First-principles data

| Formula | Space group | Theory | Mean atomic volume [Å^3/atom] |
|---|---|---|---|
| CO6TeTh | P21/c | DFT (r2SCAN) | 15.5 |